First-principles data

strained cells' stresses (r2SCAN+rVV10) run on chalcopyrite ZnSnAs2 finished: P-wave modulus (AMSET input) = 113 GPa
strained cells' stresses (r2SCAN) run on 10H-SiC (P3m1) finished: P-wave modulus (AMSET input) = 499 GPa
strained cells' stresses (r2SCAN) run on AlSiP (P3m1), temperature: 600, bands: hse06, carriers: electrons, doping: 19 finished: P-wave modulus (AMSET input) = 165 GPa
strained cells' stresses (r2SCAN+rVV10) run on Sr2SeS (R-3m) finished: P-wave modulus (AMSET input) = 95 GPa
strained cells' stresses (r2SCAN) run on MgCdZn2Te4 (I-4), temperature: 900, bands: hse06, carriers: holes, doping: 19 finished: P-wave modulus (AMSET input) = 68 GPa
strained cells' stresses (r2SCAN) run on Mg3ZnO4 (Pm-3m) finished: P-wave modulus (AMSET input) = 332 GPa
strained cells' stresses (r2SCAN) run on Ga2SiS (I-42d) finished: P-wave modulus (AMSET input) = 124 GPa
strained cells' stresses (r2SCAN+rVV10) run on CdZnSb2 (Pca2_1), temperature: 600, bands: hse06, carriers: electrons, doping: 19 finished: P-wave modulus (AMSET input) = 90 GPa